DFT results

Task: estimate the PET-OMAD-S (machine-learned potential) result for zinc-blende CdSe (F-43m) (+0.5% biaxial strain in the (001) plane).
Answer: strain energy 0.170 meV atom⁻¹ and mean biaxial stress (tension positive) 0.196 GPa

Task: estimate the r2SCAN result for NdGd(BO3)2 (P21/m) (remark: 4f moments left out; the magnetic order is undecided).
Answer: highest magnetic moment on any atom 6.88 Bohr magnetons, magnetic polarization J 0.00 T and magnetic energy difference ΔE = E$_{other}$ − E$_{FM}$ (lowest-energy other order) 0.0 meV per magnetic atom

Task: estimate the r2SCAN result for 211 MAX phase Ti$_{2}$AlC.
Answer: r2SCAN electron-phonon resistivity at 300 K in the lowest-resistivity direction 8.45 uOhm cm, ρ$_{max}$/ρ$_{min}$ over crystal directions in r2SCAN 3.92, phonon-limited electrical resistivity at 77 K from the Ziman formula 0.66 uOhm cm, phonon-limited temperature coefficient of resistivity α (r2SCAN, 300 K) 0.449 % per K, electron transport lifetime τ$_{tr}$ at 300 K (Drude model, r2SCAN) 27.8 fs and Drude plasma frequency calculated with r2SCAN 3.95 eV

Q: What does r2SCAN give for Th$_{2}$ReOs$_{3}$ (P6$_{3}$/mmc)?
A: The compression modulus is 213 GPa.

Q: What does r2SCAN give for MnCrSe$_{2}$Br (Pnma)?
A: The enthalpy of formation is -0.86 eV/atom.

Task: estimate the DD-r2SCANH with spin-orbit coupling result for KAlSiTe$_{4}$ (I222).
Answer: energy by which the lowest direct gap exceeds the band gap with the DD-r2SCANH functional 0.00 eV

Task: estimate the optB88-vdW result for a two-dimensional structure of HfSn$_{2}$Se$_{6}$ (C2/m) (2-layer slab).
Answer: cleavage energy 0.36 J/m^2

Task: estimate the r2SCAN+rVV10 result for BaSb$_{2}$ (P2$_{1}$/m).
Answer: crystallographic density D$_{x}$ 5.97 g/cc, formation energy ΔE$_{cp}$ relative to the most competing phases -8 meV atom⁻¹, cohesive energy E$_{c}$ 3.51 eV/atom and electronic density of states at the Fermi level N(E$_{F}$) 0.08 per eV per atom

Experimentally, As2S3 (P21/c) has a density of 3.49 g/cm³ (orpiment, from X-ray cell). Experimentally, As2S3 (phase not stated) has a cohesive energy of 3.32 eV per atom (heats of formation).
Task: estimate the r2SCAN result for orpiment (arsenious sulfide) (P2$_{1}$/c).
Answer: crystallographic density D$_{x}$ 3.18 g/cc, formation energy ΔE$_{cp}$ relative to the most competing phases -19 meV atom⁻¹ and cohesive energy E$_{c}$ 3.09 eV/atom

Q: What does GW (G0W0@PBE) give for AlBAs$_{2}$ (R3m)?
A: The calculated E$_{g}$^dir is 1.312 eV.

Task: estimate the r2SCAN result for Cs$_{2}$AuIn (Cmcm).
Answer: enthalpy of formation -0.23 eV/atom

Task: estimate the PBEsol result for NbMo$_{3}$ (Cmmm).
Answer: wavenumber of the lowest-lying optical phonon at the Brillouin zone centre (negative if imaginary) 108.7 cm^-1, electron-phonon coupling constant λ 0.287 and electronic mean free path at T = 300 K 16.46 nm

Q: What does GFN1-xTB (tight binding) give for germanium carbide (R-3m) (+1.2% isotropic strain within the (0001) plane)?
A: The volume is 13.2 A^3/atom.

Q: What does r2SCAN give for AlIBr$_{2}$ (Cm) (temperature: 300, carriers: holes, doping: 19)?
A: The μ$_{h}$ (AMSET, 300 K, second-best axis) is 19 cm² V⁻¹ s⁻¹, the POP share of the total hole scattering rate at 300 K (pure crystal) is 89 %, the AMSET-calculated mobility at 300 K for a hole concentration of 10¹⁹ cm⁻³ is 14 cm² V⁻¹ s⁻¹, the p-type conductivity at p = 10¹⁹ cm⁻³ and 300 K (AMSET) is 22 S/cm, the DP constant for holes is 2.0 eV and the ε$_{∞}$ (AMSET input) is 3.9.

Q: What does r2SCAN give for Pr$_{2}$Ni$_{3}$Ge$_{5}$ (Ibam)?
A: The enthalpy of formation is -0.67 eV/atom.

Task: estimate the LDA result for TaVN$_{2}$ (P-6m2) (in the TaNbN$_{2}$ lattice) (remark: doubtful).
Answer: average DOS within approximately ±0.2 eV of the Fermi level 0.091 states/eV per atom

Task: estimate the PBE result for CaRhBeSi$_{2}$ (P4/nmm).
Answer: crystallographic density D$_{x}$ 4.26 g/cc, formation energy ΔE$_{cp}$ relative to the most competing phases 83 meV atom⁻¹, cohesive energy E$_{c}$ 4.63 eV/atom and electronic density of states at the Fermi level N(E$_{F}$) 0.38 per eV per atom

Task: estimate the PBE result for HfNbC$_{2}$ (P4/mmm).
Answer: average DOS within approximately ±0.2 eV of the Fermi level 0.300 states/eV per atom and average band velocity magnitude at E$_{F}$ 7.072 10⁵ m/s

Task: estimate the PBEsol result for WC-type molybdenum monophosphide.
Answer: elastic stiffness coefficient c$_{13}$ 166.4 GPa, elastic stiffness coefficient c$_{33}$ 517.9 GPa, elastic stiffness coefficient c$_{44}$ 183.2 GPa, isotropic Poisson ratio (VRH) 0.246, polycrystalline longitudinal elastic wave velocity v$_{l}$ 7.615 km s⁻¹ and v$_{t}$ (polycrystal) 4.421 km s⁻¹

Task: estimate the the Bethe-Salpeter equation (on r2SCAN's bands) result for Li$_{2}$CeBr$_{6}$ (P-31m).
Answer: BSE binding energy of the lowest singlet exciton 1.281 eV, energy of the first bright exciton relative to the lowest singlet exciton 256 meV, total oscillator strength density of the lowest-lying bright exciton 0.27 per nm³ and exciton singlet–triplet splitting 45.4 meV

Task: estimate the AM05 result for gallium mononitride (uniaxial [0001] strain of -3%, laterally clamped).
Answer: strain energy 12.17 meV atom⁻¹ and tension-positive uniaxial stress -11.71 GPa

Q: What does r2SCAN give for ErMoGa5 (P4/mmm, #123) (remark: 4f moments left out)?
A: The highest magnetic moment on any atom is 0.84 Bohr magnetons, the magnetic polarization J is 0.09 T, the absolute spin polarisation at the Fermi level is 5 % and the magnetic energy difference ΔE = E$_{other}$ − E$_{FM}$ (lowest-energy other order) is 11 meV per magnetic atom.

Task: estimate the r2SCAN result for Pr$_{3}$Au$_{5}$In (P6$_{3}$/mcm).
Answer: volume 24.0 A^3/atom

Task: estimate the r2SCAN+D3(BJ) result for SnGeSe$_{4}$ (P2/m).
Answer: unit-cell edge length a 6.163 Å, b 3.710 Å and cell parameter along the c axis 6.447 Å